Computed values

Ni₂Pt₃Ag (space group P4/mmm) by r2SCAN (remark: metallic, and in good metals electrons carry most of the heat) -> B/G 2.80, vl 4.35 km s⁻¹, shear sound velocity 2.14 km s⁻¹, mean sound velocity vm 2.40 km s⁻¹, TD 296 K, minimal lattice thermal conductivity (k_min) 0.82 W/m·K
Au₂Ga₂Sn (space group P6₃/mmc) by r2SCAN (remark: metallic, and in good metals electrons carry most of the heat) -> B/G 3.36, vl 3.40 km s⁻¹, shear sound velocity 1.57 km s⁻¹, mean sound velocity vm 1.77 km s⁻¹, TD 192 K, minimal lattice thermal conductivity (k_min) 0.49 W/m·K
CrV₂(PO₄)₃ (space group C2/c) by r²SCAN+U -> B/G 2.76, vl 8.31 km s⁻¹, shear sound velocity 4.10 km s⁻¹, mean sound velocity vm 4.61 km s⁻¹, TD 603 K, minimal lattice thermal conductivity (k_min) 1.8 W/m·K
La6CP2S3 (space group C2/m) by r²SCAN+rVV10 (remark: metallic, and in good metals electrons carry most of the heat) -> B/G 1.73, vl 5.23 km s⁻¹, shear sound velocity 2.99 km s⁻¹, mean sound velocity vm 3.32 km s⁻¹, TD 336 K, minimal lattice thermal conductivity (k_min) 0.72 W/m·K
La₃AuO₆ (space group P2/m) by r2SCAN -> B/G 2.71, vl 4.91 km s⁻¹, shear sound velocity 2.44 km s⁻¹, mean sound velocity vm 2.74 km s⁻¹, TD 327 K, minimal lattice thermal conductivity (k_min) 0.88 W/m·K
tetragonal Zn₂TiO₄ by r2SCAN -> B/G 2.73, vl 7.07 km s⁻¹, shear sound velocity 3.50 km s⁻¹, mean sound velocity vm 3.93 km s⁻¹, TD 530 K, minimal lattice thermal conductivity (k_min) 1.6 W/m·K
HfNi5 (space group F-43m) by r2SCAN (remark: metallic, and in good metals electrons carry most of the heat) -> B/G 2.03, vl 5.60 km s⁻¹, shear sound velocity 3.05 km s⁻¹, mean sound velocity vm 3.41 km s⁻¹, TD 442 K, minimal lattice thermal conductivity (k_min) 1.2 W/m·K
Sm₂Ti₂O₇ (space group Fd3̄m) by r2SCAN -> B/G 1.88, vl 7.40 km s⁻¹, shear sound velocity 4.12 km s⁻¹, mean sound velocity vm 4.59 km s⁻¹, TD 594 K, minimal lattice thermal conductivity (k_min) 1.6 W/m·K
Nb₃TeI₇ (space group P3m1) by r²SCAN+rVV10 -> B/G 1.57, vl 2.93 km s⁻¹, shear sound velocity 1.72 km s⁻¹, mean sound velocity vm 1.91 km s⁻¹, TD 178 K, minimal lattice thermal conductivity (k_min) 0.35 W/m·K
InVO(PO₄) (space group P1̄) by r²SCAN+U -> B/G 1.72, vl 6.40 km s⁻¹, shear sound velocity 3.67 km s⁻¹, mean sound velocity vm 4.07 km s⁻¹, TD 535 K, minimal lattice thermal conductivity (k_min) 1.5 W/m·K
Sr₂IrSi₃ (space group Fmmm) by r2SCAN (remark: metallic, and in good metals electrons carry most of the heat) -> B/G 1.57, vl 4.88 km s⁻¹, shear sound velocity 2.87 km s⁻¹, mean sound velocity vm 3.18 km s⁻¹, TD 331 K, minimal lattice thermal conductivity (k_min) 0.73 W/m·K
V₅Mo₄Ru (space group P4/mmm) by r2SCAN (remark: metallic, and in good metals electrons carry most of the heat) -> B/G 3.05, vl 6.37 km s⁻¹, shear sound velocity 3.04 km s⁻¹, mean sound velocity vm 3.42 km s⁻¹, TD 421 K, minimal lattice thermal conductivity (k_min) 1.2 W/m·K
HfTa₄Fe₅ (space group P4/mmm) by r2SCAN (remark: metallic, and in good metals electrons carry most of the heat) -> B/G 2.29, vl 4.80 km s⁻¹, shear sound velocity 2.52 km s⁻¹, mean sound velocity vm 2.82 km s⁻¹, TD 343 K, minimal lattice thermal conductivity (k_min) 0.92 W/m·K
Sc4CBi2N (space group P-3m1) by r2SCAN (remark: metallic, and in good metals electrons carry most of the heat) -> B/G 1.91, vl 4.92 km s⁻¹, shear sound velocity 2.73 km s⁻¹, mean sound velocity vm 3.05 km s⁻¹, TD 344 K, minimal lattice thermal conductivity (k_min) 0.83 W/m·K
Tm(SeO₃)Cl (space group Pnma) by r2SCAN -> B/G 1.91, vl 3.96 km s⁻¹, shear sound velocity 2.20 km s⁻¹, mean sound velocity vm 2.45 km s⁻¹, TD 279 K, minimal lattice thermal conductivity (k_min) 0.68 W/m·K
InRuF₆ (space group R3̄) by r2SCAN -> B/G 1.37, vl 3.64 km s⁻¹, shear sound velocity 2.22 km s⁻¹, mean sound velocity vm 2.45 km s⁻¹, TD 307 K, minimal lattice thermal conductivity (k_min) 0.80 W/m·K